Calculated properties

RuIr3O8 (Immm)
functional: r2SCAN
thermal pressure at 300 K (a): 3.0 MPa/K
thermal pressure at 300 K (b): 3.2 MPa/K
thermal pressure at 300 K (c): 2.8 MPa/K

ZrTiN2 (R-3m)
functional: r2SCAN
thermal pressure at 300 K (a): 5.8 MPa/K
thermal pressure at 300 K (b): 5.8 MPa/K
thermal pressure at 300 K (c): 5.9 MPa/K

α-Ta5Si3 (I4/mcm, tetragonal)
functional: r2SCAN
thermal pressure at 300 K (a): 3.9 MPa/K
thermal pressure at 300 K (b): 3.9 MPa/K
thermal pressure at 300 K (c): 4.1 MPa/K

hexagonal Fe3Sn
functional: r2SCAN
thermal pressure at 300 K (a): 5.7 MPa/K
thermal pressure at 300 K (b): 5.7 MPa/K
thermal pressure at 300 K (c): 3.8 MPa/K